Ni₁₈Sc₆Si₁₁ (Immm) | r2SCAN | occupation n_3d per Sc atom: 2.0 | occupied Sc 3d band center relative to the Fermi level: -2.78 eV | occupation n_3d per Ni atom: 8.9 | occupied Ni 3d band center relative to the Fermi level: -2.43 eV | occupation n_3p per Si atom: 3.2 | occupied Si 3p band center relative to the Fermi level: -4.38 eV
NpSrBa₂O₆ (P2₁/c) | r2SCAN+U | occupation n_2p per O atom: 4.9 | centre of gravity of the occupied O 2p states with respect to the top of the valence band: -1.56 eV
SnLa₂SrN (P4/mmm) | r2SCAN+rVV10 | occupation n_5d per La atom: 1.9 | occupied La 5d band center relative to the Fermi level: -2.22 eV | occupation n_4f per La atom: 0.2 | occupied La 4f band center relative to the Fermi level: -2.19 eV | occupation n_5s per Sn atom: 1.5 | occupied Sn 5s band center relative to the Fermi level: -7.26 eV
LuEuLiSe₃ (C2/m) | r2SCAN | occupation n_4p per Se atom: 4.8 | occupied Se 4p band center relative to the Fermi level: -3.74 eV
CuK₂Cs₃P₂ (R3̄m) | r2SCAN+rVV10 | occupation n_3p per P atom: 4.7 | centre of gravity of the occupied P 3p states with respect to the top of the valence band: -1.00 eV
Ca6Ag2Sn7 (C2/m) | r2SCAN | occupation n_4d per Ag atom: 9.8 | occupied Ag 4d band center relative to the Fermi level: -5.28 eV | occupation n_5s per Sn atom: 1.6 | occupied Sn 5s band center relative to the Fermi level: -7.21 eV | occupation n_5p per Sn atom: 3.5 | occupied Sn 5p band center relative to the Fermi level: -2.11 eV
NpBa₂CsO₅ (Immm) | r2SCAN+U | occupation n_5f per Np atom: 3.6 | centre of gravity of the occupied Np 5f states with respect to the top of the valence band: -1.56 eV | occupation n_2p per O atom: 4.9 | centre of gravity of the occupied O 2p states with respect to the top of the valence band: -2.65 eV
Ag₄La₃P₄O₂ (I4/mmm) | r2SCAN | occupation n_3p per P atom: 3.8 | occupied P 3p band center relative to the Fermi level: -3.12 eV | occupation n_2p per O atom: 4.7 | occupied O 2p band center relative to the Fermi level: -3.37 eV